Computed values

r2SCAN+rVV10 run on Ga2AlAs3 (Pmn2_1) finished: volume of the unit cell (12 atoms) = 271.0 Å³, volume per atom = 22.58 Å³
PET-OMat-S (machine-learned potential) run on AgFeIr2 (Fm-3m) finished: unit cell volume = 235.3 Å³, number of atoms in the cell = 16
PBEsol+D3 run on Cs3KAu2P2 (Pm) finished: volume of the unit cell = 251.5 Å³, number of atoms in the cell = 8
GGA-PBEsol run on V5MnRu6 (Cmmm) (remark: not the ground state) finished: unit cell volume = 314.5 Å³, number of formula units Z = 2
PET-OMAD-S (machine-learned potential) run on Au4Ag7Sb (C2/m) finished: unit cell volume = 417.1 Å³, number of formula units Z = 2
rigid-ion Morse (force field) run on β-quartz germanium dioxide (P6_222) finished: cell volume V = 153.8 Å³, number of formula units Z = 3
r2SCAN+rVV10 run on 2H-TaS2 (P63/mmc) finished: unit cell volume (Z = 2) = 117.0 Å³, volume per atom = 19.50 Å³
GGA-PBEsol run on Mo2Si (P-31m) finished: volume of the unit cell = 155.7 Å³, number of formula units Z = 3, volume per atom = 17.30 Å³